r2SCAN+rVV10 predicts that Ta4SnAs5 (No. 25) has a unit cell volume of 184.3 Å³ and a number of formula units Z of 1.